DFT results

| Formula | Symmetry | Method | N(E$_F$) including spin-orbit coupling [per eV per atom] |
|---|---|---|---|
| YbPdZn | Pnma | r2SCAN | 1.49 |